Calculated properties

formula  space group  system  theory  result
LaNiO3  Pm-3m  j: 0.3, double counting: following, kelvin: 600  PBEsol+DMFT at 600 K with J = 0.3 eV  share of the density of states projected onto magnetic ions at the poorer gap edge in dynamical mean-field theory (0 if there is no gap or a wide band sets it) 0.0 %
4H-BaCrO3  P63/mmc  -  PBEsol+DMFT at 600 K  share of the density of states projected onto magnetic ions at the poorer gap edge in dynamical mean-field theory (0 if there is no gap or a wide band sets it) 0.0 %; mean long-time local moment on chromium in dynamical mean-field theory 1.7 μ_B
Co2Fe2InSnTi2  R-3m  double counting: fixed, kelvin: 600  PBEsol+DMFT at 600 K with a fixed double counting  share of the density of states projected onto magnetic ions at the poorer gap edge in dynamical mean-field theory (0 if there is no gap or a wide band sets it) 0.0 %
CoGeMg  P4/nmm  double counting: fixed, kelvin: 600  PBEsol+DMFT at 600 K with a fixed double counting  share of the density of states projected onto magnetic ions at the poorer gap edge in dynamical mean-field theory (0 if there is no gap or a wide band sets it) 0.0 %
Be2Co2Pd  I4/mmm  double counting: fixed, kelvin: 600  PBEsol+DMFT at 600 K with a fixed double counting  share of the density of states projected onto magnetic ions at the poorer gap edge in dynamical mean-field theory (0 if there is no gap or a wide band sets it) 0.0 %
Mn5O8  R-3m  double counting: following, kelvin: 600  PBEsol+DMFT at 600 K  share of the density of states projected onto magnetic ions at the poorer gap edge in dynamical mean-field theory (0 if there is no gap or a wide band sets it) 54 %
AlFeMnV  F-43m  double counting: fixed, kelvin: 600  PBEsol+DMFT at 600 K with a fixed double counting  share of the density of states projected onto magnetic ions at the poorer gap edge in dynamical mean-field theory (0 if there is no gap or a wide band sets it) 0.0 %
GeMn4P3Sr2  P4/mmm  double counting: fixed, kelvin: 600  PBEsol+DMFT at 600 K with a fixed double counting  share of the density of states projected onto magnetic ions at the poorer gap edge in dynamical mean-field theory (0 if there is no gap or a wide band sets it) 0.0 %
BeCl4Cr  P42/mcm  double counting: following, kelvin: 600  PBEsol+DMFT at 600 K  share of the density of states projected onto magnetic ions at the poorer gap edge in dynamical mean-field theory (0 if there is no gap or a wide band sets it) 74 %; mean long-time local moment on chromium in dynamical mean-field theory 4.0 μ_B
cubic SrRuO3  Pm-3m  double counting: following, kelvin: 600  PBEsol+DMFT at 600 K  share of the density of states projected onto magnetic ions at the poorer gap edge in dynamical mean-field theory (0 if there is no gap or a wide band sets it) 0.0 %
Ni5Ga3  Cmmm  -  PBEsol+DMFT at 600 K with a fixed double counting  share of the density of states projected onto magnetic ions at the poorer gap edge in dynamical mean-field theory (0 if there is no gap or a wide band sets it) 0.0 %
antiperovskite Co3NPd  -  double counting: fixed, kelvin: 600  PBEsol+DMFT at 600 K with a fixed double counting  share of the density of states projected onto magnetic ions at the poorer gap edge in dynamical mean-field theory (0 if there is no gap or a wide band sets it) 0.0 %
Mn2O(SO4)  I41/amd  u: 6.5, double counting: following, kelvin: 600  PBEsol+DMFT at 600 K with U = 6.5 eV  share of the density of states projected onto magnetic ions at the poorer gap edge in dynamical mean-field theory (0 if there is no gap or a wide band sets it) 0.0 %
ILaMn  P-3m1  double counting: following, kelvin: 600  PBEsol+DMFT at 600 K  share of the density of states projected onto magnetic ions at the poorer gap edge in dynamical mean-field theory (0 if there is no gap or a wide band sets it) 0.0 %
NaMnGa2O5  C2/m  double counting: following, kelvin: 600  PBEsol+DMFT at 600 K  share of the density of states projected onto magnetic ions at the poorer gap edge in dynamical mean-field theory (0 if there is no gap or a wide band sets it) 60 %; mean long-time local moment on manganese in dynamical mean-field theory 3.9 μ_B
Fe6NRh2  Cmmm  double counting: fixed, kelvin: 600  PBEsol+DMFT at 600 K with a fixed double counting  share of the density of states projected onto magnetic ions at the poorer gap edge in dynamical mean-field theory (0 if there is no gap or a wide band sets it) 0.0 %; mean long-time local moment on iron in dynamical mean-field theory 2.3 μ_B